Calculated properties

DFT-PBE run on AlBN₂ in Cm, under biaxial strain of +0.5% in the (001) plane finished: static dielectric constant = 11
r²SCAN+rVV10 run on CsNiTlAs2 in Cmcm finished: static dielectric constant = 23